Calculated properties

LiAg2PS4 (I-4) | r²SCAN+SOC | hole-band spin splitting 20 meV | energy separation of the spin-split conduction bands 0.00 meV
NaSr2AcTe4 (P2/m) | r²SCAN+SOC | hole-band spin splitting 0.00 meV | linear spin-splitting coefficient for holes 0.00 eV Å | energy separation of the spin-split conduction bands 0.00 meV | spin-splitting coefficient α for conduction electrons 0.00 eV Å
C$_{4}$H$_{11}$N$_{2}$O$_{6}$P (P2$_{1}$) | r²SCAN+SOC | hole-band spin splitting 0.00 meV | energy separation of the spin-split conduction bands 0.00 meV
RbBa2ReO6 (P21/c) | r²SCAN+SOC | hole-band spin splitting 0.00 meV | linear spin-splitting coefficient for holes 0.00 eV Å | energy separation of the spin-split conduction bands 0.00 meV | spin-splitting coefficient α for conduction electrons 0.00 eV Å
orthorhombic Ba2SiO4 (Pnma) | r²SCAN+SOC | hole-band spin splitting 0.00 meV | linear spin-splitting coefficient for holes 0.00 eV Å | energy separation of the spin-split conduction bands 0.00 meV | spin-splitting coefficient α for conduction electrons 0.00 eV Å
RbC2N3 (P21/c) | r²SCAN+SOC | hole-band spin splitting 0.00 meV | linear spin-splitting coefficient for holes 0.00 eV Å | energy separation of the spin-split conduction bands 0.00 meV | spin-splitting coefficient α for conduction electrons 0.00 eV Å
Sn$_{3}$TiO$_{8}$ (Immm) | r²SCAN+SOC | hole-band spin splitting 0.00 meV | linear spin-splitting coefficient for holes 0.00 eV Å | energy separation of the spin-split conduction bands 0.00 meV | spin-splitting coefficient α for conduction electrons 0.00 eV Å
Zr$_{3}$Br$_{2}$Cl$_{4}$ (P3m1) | r²SCAN+SOC | hole-band spin splitting 61 meV | energy separation of the spin-split conduction bands 0.00 meV
C$_{14}$H$_{13}$BrF$_{4}$N$_{2}$O (P$\bar{1}$) | r²SCAN+SOC | hole-band spin splitting 0.00 meV | linear spin-splitting coefficient for holes 0.00 eV Å | energy separation of the spin-split conduction bands 0.00 meV | spin-splitting coefficient α for conduction electrons 0.00 eV Å
Y2MgF8 (C2/m) | r²SCAN+SOC | hole-band spin splitting 0.00 meV | linear spin-splitting coefficient for holes 0.00 eV Å | energy separation of the spin-split conduction bands 0.00 meV | spin-splitting coefficient α for conduction electrons 0.00 eV Å
Al$_{2}$Au$_{2}$Se$_{3}$S (C2) | r²SCAN+SOC | hole-band spin splitting 170 meV | energy separation of the spin-split conduction bands 51 meV
In$_{2}$AgCsCl$_{8}$ (R$\bar{3}$) | r²SCAN+SOC | hole-band spin splitting 0.00 meV | linear spin-splitting coefficient for holes 0.00 eV Å | energy separation of the spin-split conduction bands 0.00 meV | spin-splitting coefficient α for conduction electrons 0.00 eV Å